Simulation summary

Calculations on ScCu2Al2 (I4/mmm, no. 139) with r²SCAN yield a field gradient Vzz (Sc) of 0.87 ×10²¹ V/m², a field gradient's asymmetry (Sc) of 0.00, a quadrupole coupling size (Sc) of 4.64 MHz and a highest NQR line (Sc) of 0.994 MHz.

Calculations on AcCrAsO6 (C2, no. 5) with r2SCAN+U yield an electron mass (at 22° from the normal to the bc plane) of 19 m_e and an electron mass (at 21° from [10−1]) of 30 m_e.